Task: estimate the r²SCAN with HSE06's shift result for a-In₀.₉₂Sn₀.₀₈O₁.₅₄ (remark: a learned potential made the glass).
Answer: RI at 633 nm 2.160

Task: estimate the r²SCAN with HSE06's shift result for amorphous Zn51Sn49 oxide (remark: a learned potential made the glass).
Answer: RI at 633 nm 2.059

Q: What does r²SCAN with HSE06's shift give for amorphous B60H34Si6 at 1.976 g/cm³ (remark: a learned potential made the glass; this method failed a lab check: refractive index)?
A: The RI at 633 nm is 2.897.

Task: estimate the r²SCAN with HSE06's shift result for amorphous Zn37Sn36In27 oxide (remark: a learned potential made the glass).
Answer: RI at 633 nm 2.101

Q: What does r²SCAN with HSE06's shift give for a-Si-N-C-H (31 at.% N, 9 at.% C and 9 at.% H, balance Si, mass density 2.381 g cm⁻³) (remark: a learned potential made the glass; this method failed a lab check: refractive index)?
A: The RI at 633 nm is 2.528.